First-principles data

formula  space group  theory  result
Cm6NiTe2  P-62m  r2SCAN  unit cell volume (9 atoms) 252.3 Å³
CaFe3Ti4O12  Im-3  r2SCAN+U  unit cell volume (Z = 2) 418.4 Å³; volume per atom 10.46 Å³
AlB2-type NbB2  P6/mmm  r2SCAN  unit cell volume (Z = 1) 28.04 Å³
Li2InNiF8  Cmmm  HSE06  unit cell volume 270.4 Å³; number of formula units Z 2
4H-ZnSe  -  Stillinger-Weber (force field)  unit cell volume (8 atoms) 182.2 Å³; volume per atom 22.77 Å³
C14 HfAl2  P63/mmc  BEEF-vdW  unit cell volume (12 atoms) 207.1 Å³
SrSnS2  Pmc21  rVV10  unit cell volume (8 atoms) 216.8 Å³; volume per atom 27.09 Å³
Na2LaTmTe4  P2/m  r2SCAN+rVV10  unit cell volume (8 atoms) 257.9 Å³; volume per atom 32.24 Å³
CuCo2AuSn2  P-3m1  PET-OMat-S (machine-learned potential)  unit cell volume 92.65 Å³; number of formula units Z 1; volume per atom 15.44 Å³
Zr2NbN3  P-3m1  PBEsol  unit cell volume (6 atoms) 67.92 Å³; volume per atom 11.32 Å³
BaSrH3Br  C2/m  r2SCAN  unit cell volume 478.6 Å³; number of formula units Z 4
YIn2Sn  I-4m2  r2SCAN  unit cell volume (8 atoms) 200.2 Å³
LiCd2AlS4  I-42m  PBEsol  unit cell volume (16 atoms) 353.0 Å³
LiBaBi  P-6m2  rev-vdW-DF2  unit cell volume 102.2 Å³; number of formula units Z 1
Hg2Cd3Te5  R3m  HSE06  unit cell volume (hexagonal axes) 1060 Å³; number of formula units Z 3
ordered In0.75Ga0.25P  P-43m  LDA  unit cell volume (8 atoms) 188.1 Å³; volume per atom 23.52 Å³
LaCoO3  I4/mcm  r2SCAN+U  unit cell volume 220.0 Å³; number of formula units Z 4
Cr6PdGa  Pm-3  MS-B86bl  unit cell volume 95.97 Å³; number of atoms in the cell 8; volume per atom 12.00 Å³
C12H13N3O4  Cc  r2SCAN+rVV10  unit cell volume (Z = 4) 1183 Å³
Cu2In2TeS3  C2  BEEF-vdW  unit cell volume 392.0 Å³; number of formula units Z 2
W4GaAlC2  P-6m2  MACE-MPA-0 (machine-learned potential)  unit cell volume 105.3 Å³; number of formula units Z 1
Mg2HfAl  P4/mmm  SCAN+rVV10  unit cell volume (Z = 1) 76.80 Å³
Mg8Hg3CdS12  P1  r2SCANh  unit cell volume 565.0 Å³; number of atoms in the cell 24
V2BeP  P21/m  r2SCAN  unit cell volume 90.56 Å³; number of atoms in the cell 8